First-principles data

Calculations on MnFe5P (P4/mmm) with PBEsol+DMFT yield a Sommerfeld coefficient of 56.273 mJ/(mol K²).
With r²SCAN, we obtain for RhPdPt2 (R-3m) a formation energy relative to the convex hull of 6 meV per atom, a cohesive energy (E_coh) of 5.25 eV/atom, a DOS at EF of 1.17 per eV per atom, a γ_bare of 11.00 mJ/(mol K²), a ρ of 16.69 g/cm³ and a formation enthalpy with spin-orbit coupling of -0.032 eV/atom.
With r2SCAN+U, we obtain for Mg14ZnCoO16 (P4/mmm) a heat capacity Cv at 50 K of 22 J/(mol K), a heat capacity Cv at 100 K of 147 J/(mol K), a heat capacity Cv at 200 K of 442 J/(mol K), a heat capacity Cv at 298 K of 595 J/(mol K), a heat capacity Cv at 600 K of 739 J/(mol K) and a heat capacity Cv at 1000 K of 778 J/(mol K).
Calculations on BaSrPdSi3 (Fmmm) with r²SCAN yield a formation energy relative to the convex hull of 14 meV per atom, a cohesive energy (E_coh) of 4.32 eV/atom, a DOS at EF of 0.51 per eV per atom, a γ_bare of 7.20 mJ/(mol K²) and a ρ of 4.71 g/cm³.